Simulation summary

| crystal | symmetry | case | theory | remark | result |
|---|---|---|---|---|---|
| hexagonal Al$_2$In$_3$Hf$_3$ | No. 189 | - | optB88-vdW | doubtful: it includes the strain energy of another functional's geometry | formation energy -0.2 eV/atom |
| Ca10V3O12(PO4)3F2 | P-6 | - | DFT (r2SCAN) | - | energy above hull 4 meV/atom; cohesive energy 5.96 eV/atom; density 3.25 g/cm³ |
| Ca3MgO4 | Cmmm | holes | r2SCAN+SOC | - | Seebeck coefficient at 900 K (doping 1e+18 per cm³) 811 μV/K; Seebeck coefficient at 900 K (doping 1e+19 per cm³) 613 μV/K; Seebeck coefficient at 900 K (doping 1e+20 per cm³) 415 μV/K; Seebeck coefficient at 900 K (doping 1e+21 per cm³) 225 μV/K |
| half-Heusler SnPtTi | - | - | PET-OMat (a learned potential that was trained on PBE), at its own relaxed structure and not DFT's | - | formation energy -0.8 eV/atom |
| interface between ZrGe and AlGaN$_2$(000$\bar{1}$) | - | - | DFT (r2SCAN) | - | interface energy 1.68 J/m² |
| triclinic Pb$_2$Cu$_7$As$_6$O$_{24}$ | No. 2 | - | DFT (r2SCAN) | - | effective density of valence states at 300 K 6e+20 per cm³; distance to the next valence band of its spin 0.01 eV; distance to the valence top of the other spin 0.12 eV |
| chalcopyrite copper gallium diselenide | No. 122 | - | HSE06+SOC | - | undoped Seebeck coefficient (900 K) -490 μV/K |
| Zn2Si2AsP3 | C2 | - | hybrid DFT (HSE06) | - | electronic permittivity 9.21; refractive index 3.03; birefringence 0.019; reflectance below the gap 0.254; electronic polarisability 27.3 Å³ per formula unit |
| orthorhombic ordered Cd$_{0.5}$Zn$_{0.5}$As | No. 29 | - | TASK | - | calculated excess of the least direct gap over the band gap in TASK 0.15 eV |
| Ni3Nb(PO4)4 | Pm | - | r2SCAN+U | - | net magnetic moment 0.2 μB/atom |
| P$\bar{4}$m2 Si$_3$Ge(112) [diamond structure (110)] on a Pna2$_1$ ZnGeN$_2$(010) substrate | - | - | r2SCAN+rVV10 | - | work of separation 2.69 J/m²; shortest distance across 1.75 Å; interface dipole 0.226 eV |
| orthorhombic Bi$_2$Sr$_2$O$_7$ | No. 74 | free carriers (electrons) | r2SCAN+SOC | The undoped crystal's own electrons and holes change the coefficient by 10 μV/K or more up to 10¹⁸ per cm³ at 900 K, and the second set's often at heavier doping and lower temperature too. Those values hang on the gap, and on giving electrons and holes the same relaxation time. r2SCAN usually makes a gap too narrow. HSE06 gives these bands a gap of 1.71 eV | Seebeck coefficient at 600 K (doping 1e+18 per cm³) -434 μV/K; Seebeck coefficient at 600 K (doping 1e+19 per cm³) -242 μV/K; Seebeck coefficient at 600 K (doping 1e+20 per cm³) -88 μV/K |